## ScAg₄/InP(100) stack
r2SCAN with HSE06 band edges results
remark: this method failed its lab check
electron barrier: 0.05 eV
hole barrier: 1.28 eV

## Re₃B/Ge(100) stack
r2SCAN with HSE06 band edges results
remark: this method failed its lab check
electron barrier: 0.58 eV
hole barrier: 0.07 eV

## CoAl on Ge(110)
r2SCAN with HSE06 band edges results
remark: this method failed its lab check
electron barrier: 0.50 eV
hole barrier: 0.15 eV

## substitutional Sc on the Ti site at the TiSi(111)/Si(001) interface, 1.12×10¹⁴ per cm²
r2SCAN results
remark: an idealized interface; this method failed its lab check
electron barrier: 0.39 eV
hole barrier: 0.39 eV

## cubic LaMg(100) contact to monoclinic InGa₃N₄(010) [wurtzite (11-20)]
r2SCAN+rVV10 with HSE06 band edges results
remark: this method failed a lab check: a barrier's change between two metals on one substrate
electron barrier: 0.505 eV
hole barrier: 1.68 eV

## NiSi₀.₅Ge₀.₅(101̄)//Si₀.₅Ge₀.₅(111) interface, B on Ge/Si site, 1.88×10¹⁴ per cm²
HSE06 results
remark: the Fermi level reaches a band edge; an idealized interface; the same calculation in r2SCAN failed its lab check
electron barrier: 0.96 eV
hole barrier: -0.04 eV

## Nb₂O₅(111)–CuZn(110) interface
r2SCAN+rVV10 with HSE06 band edges results
electron barrier: 0.52 eV

## In₀.₈Si₀.₂O₁.₆/GaN insulator-semiconductor interface
r2SCAN with hybrid band edges results
remark: a learned potential made the glass; this method failed a lab check: barrier for electrons
electron barrier: -0.957 eV